First-principles data

Formula & Symmetry & Functional & Result \\
\hline
Cr$_{8}$Ir intermetallic & I4/mmm & r2SCAN & E above hull 61 meV/atom; crystal binding energy relative to isolated atoms 3.89 eV per atom; DOS at E$_{F}$ 0.81 per eV per atom; unenhanced Sommerfeld coefficient γ 17.19 mJ/(mol K²); ρ 8.51 g/cm3; SOC-corrected formation energy 0.004 eV per atom \\
CuAg$_{2}$Au intermetallic & P4/nmm & r2SCAN & E above hull 29 meV/atom; crystal binding energy relative to isolated atoms 3.29 eV per atom; DOS at E$_{F}$ 0.27 per eV per atom; unenhanced Sommerfeld coefficient γ 2.56 mJ/(mol K²); ρ 12.45 g/cm3; SOC-corrected formation energy -0.028 eV per atom \\
ZrTa$_{3}$Fe$_{8}$ intermetallic & R3m & r2SCAN & E above hull 18 meV/atom; crystal binding energy relative to isolated atoms 5.67 eV per atom; DOS at E$_{F}$ 0.87 per eV per atom; unenhanced Sommerfeld coefficient γ 24.7 mJ/(mol K²); ρ 10.86 g/cm3; SOC-corrected formation energy -0.098 eV per atom \\
Ca3Pt2Zn3 & Pnma & r2SCAN & E above hull 6 meV/atom; crystal binding energy relative to isolated atoms 3.47 eV per atom; DOS at E$_{F}$ 0.39 per eV per atom; unenhanced Sommerfeld coefficient γ 7.36 mJ/(mol K²); ρ 6.77 g/cm3; SOC-corrected formation energy -0.700 eV per atom \\
CaNiPdGa$_{2}$ intermetallic & I-4m2 & r2SCAN & E above hull 64 meV/atom; crystal binding energy relative to isolated atoms 3.88 eV per atom; DOS at E$_{F}$ 0.52 per eV per atom; unenhanced Sommerfeld coefficient γ 6.10 mJ/(mol K²); ρ 6.50 g/cm3 \\
YCoGa intermetallic & P-62m & r2SCAN & E above hull 152 meV/atom; crystal binding energy relative to isolated atoms 4.25 eV per atom; DOS at E$_{F}$ 0.65 per eV per atom; unenhanced Sommerfeld coefficient γ 4.59 mJ/(mol K²); ρ 6.76 g/cm3 \\
NbMnB & Pmma & r2SCAN & E above hull 76 meV/atom; crystal binding energy relative to isolated atoms 5.77 eV per atom; DOS at E$_{F}$ 0.53 per eV per atom; unenhanced Sommerfeld coefficient γ 3.78 mJ/(mol K²); ρ 7.65 g/cm3 \\
Ca2Au3Zn5 & P-4m2 & r2SCAN & E above hull 93 meV/atom; crystal binding energy relative to isolated atoms 2.59 eV per atom; DOS at E$_{F}$ 0.37 per eV per atom; unenhanced Sommerfeld coefficient γ 8.7 mJ/(mol K²); ρ 8.52 g/cm3; SOC-corrected formation energy -0.417 eV per atom \\
strontium nickel silicide SrNi$_{2}$Si & Pmmn & r2SCAN & E above hull 0.0 meV/atom; crystal binding energy relative to isolated atoms 4.45 eV per atom; DOS at E$_{F}$ 0.33 per eV per atom; unenhanced Sommerfeld coefficient γ 3.16 mJ/(mol K²); ρ 5.28 g/cm3 \\
sodium yttrium protactinium telluride Na$_{3}$YPa$_{2}$Te$_{6}$ & C2/m & r²SCAN+rVV10 & E above hull 31 meV/atom; crystal binding energy relative to isolated atoms 4.26 eV per atom; DOS at E$_{F}$ 0.54 per eV per atom; unenhanced Sommerfeld coefficient γ 15.4 mJ/(mol K²); ρ 6.13 g/cm3; SOC-corrected formation energy -1.208 eV per atom \\
Mg$_{2}$PdAg$_{5}$ intermetallic & Pbam & r2SCAN & E above hull 27 meV/atom; crystal binding energy relative to isolated atoms 2.95 eV per atom; DOS at E$_{F}$ 0.31 per eV per atom; unenhanced Sommerfeld coefficient γ 5.84 mJ/(mol K²); ρ 8.49 g/cm3 \\
C14 Laves phase PrMn$_{2}$ & - & r2SCAN & E above hull 38 meV/atom; DOS at E$_{F}$ 0.63 per eV per atom; unenhanced Sommerfeld coefficient γ 4.50 mJ/(mol K²); ρ 6.37 g/cm3; total moment (4f moments not included) 0.09 μB per formula unit \\